Calculated properties

[DFT-HSE06] tetragonal Ga4N3P (#121), neutral N-site vacancy (site 1 of 2), 32-atom simulation cell: calculated largest Eg near the Fermi energy = 1.552 eV, calculated energy gap between occupied and unoccupied states = 0.000 eV